BiGaNa (space group C2/m) was studied in PET-OMat-S (machine-learned potential), where its cell volume V equals 359.5 Å³, its number of formula units Z equals 4 and its volume per atom equals 29.96 Å³.

Within r²SCAN+rVV10, Rb2NpS4 (space group I4/mmm) is found to have a cell volume of 429.2 Å³ and a number of atoms in the cell of 14.

Within r²SCAN+rVV10, Au3Pb2 (space group Fdd2) is found to have a unit cell volume of 894.0 Å³ and a number of formula units Z of 8.

Within r²SCAN+rVV10, RbSbS2 (space group P-1) is found to have a conventional cell volume (16 atoms) of 468.6 Å³ and a volume per atom of 29.29 Å³.

LiCs2As7 (space group P2_1) was studied in r²SCAN+rVV10, where its volume of the unit cell (20 atoms) equals 627.2 Å³.

Within HSE06, InMg2CuS4 (space group I-42m) is found to have a unit cell volume of 354.2 Å³ and a number of atoms in the cell of 16.

Within MACE-MPA-0 (machine-learned potential), BiSbS3 (space group Pnma) is found to have a unit cell volume of 533.4 Å³ and a number of atoms in the cell of 20.

tetragonal BaO2 (space group I4/mmm) was studied in r2SCAN, where its unit-cell volume (6 atoms) equals 99.56 Å³ and its volume per atom equals 16.59 Å³.

Li5O3H (space group P-1) was studied in r2SCAN, where its unit cell volume equals 143.5 Å³, its number of formula units Z equals 2 and its volume per atom equals 7.970 Å³.

Within r2SCAN, RuAgF5 (space group C2/c) is found to have a unit cell volume of 449.4 Å³ and a number of atoms in the cell of 28.

Within r2SCAN, Ga3Al5As6Sb2 (space group Cm) is found to have a cell volume of 780.6 Å³ and a number of formula units Z of 2.

Within r2SCAN, Cu2NiFe (space group I-4m2) is found to have a unit-cell volume (8 atoms) of 91.13 Å³ and a volume per atom of 11.39 Å³.

TiTaWRu (space group P4mm) was studied in vdW-DF2, where its cell volume equals 67.56 Å³ and its number of formula units Z equals 1.

Within r2SCAN, Pt2Rh4Y2B (space group I4/mmm) is found to have a unit cell volume of 278.1 Å³ and a number of atoms in the cell of 18.

Pb3HgTe4 (space group Pm-3m) was studied in r2SCAN, where its unit-cell volume equals 266.8 Å³ and its number of formula units Z equals 1.

Pb2HfTiO6 (space group Amm2) was studied in PBE, where its unit-cell volume equals 280.2 Å³ and its number of formula units Z equals 2.

NbC2 (space group P6_3/mmc) was studied in PBEsol, where its unit cell volume (Z = 4) equals 107.6 Å³.

Within optB86b-vdW, GaZrSc (space group P4/nmm) is found to have a unit cell volume of 121.2 Å³, a number of atoms in the cell of 6 and a volume per atom of 20.20 Å³.

Within r²SCAN+rVV10, AuSrAs (space group P-6m2) is found to have a volume of the unit cell (9 atoms) of 219.3 Å³.

HfMgO3 (space group Cm) was studied in SevenNet-l3i5 (machine-learned potential), where its conventional cell volume (20 atoms) equals 219.1 Å³.

AuIn11Si12Se36 (space group C2) was studied in HSE06+D3, where its unit-cell volume equals 2826 Å³ and its number of formula units Z equals 2.

GaCoGe (space group F-43m) was studied in LDA, where its volume of the unit cell (12 atoms) equals 168.3 Å³.

layered Cs3Sb2I9 was studied in r²SCAN+D3, where its unit cell volume (Z = 1) equals 641.5 Å³ and its volume per atom equals 45.82 Å³.

Within r2SCAN, NiCrSi2 (space group P-3m1) is found to have a unit cell volume of 47.40 Å³ and a number of atoms in the cell of 4.

Within rev-vdW-DF2, B4NP2As (space group Pmm2) is found to have a cell volume (Z = 1) of 117.0 Å³.

Within PBEsol, fergusonite NbYO4 (space group C2/c) is found to have a volume of the unit cell (Z = 4) of 289.6 Å³.

Zn4Cd2SOTe4 (space group C2) was studied in SevenNet-0+D3(BJ) (machine-learned potential), where its cell volume V (24 atoms) equals 608.2 Å³.

TiMgN2 (space group Cm) was studied in r2SCAN, where its cell volume equals 78.24 Å³, its number of atoms in the cell equals 8 and its volume per atom equals 9.780 Å³.

Within PBEsol, MoTaSi (space group Ima2) is found to have a volume of the conventional unit cell (12 atoms) of 180.5 Å³ and a volume per atom of 15.04 Å³.

CuBiO2 (space group P2_1/m) was studied in r²SCAN+D4, where its unit-cell volume (Z = 2) equals 126.6 Å³.

Zr4N (space group Pm-3m) was studied in r2SCAN, where its volume of the conventional unit cell (5 atoms) equals 95.03 Å³.

RaPbCl6 (space group R-3) was studied in MS1, where its conventional cell volume (hexagonal axes) equals 706.9 Å³ and its number of formula units Z equals 3.